ZnHf(BO<sub>3</sub>)<sub>2</sub> [R-3]; r2SCAN+rVV10; net magnetic moment: 0.00 μB per formula unit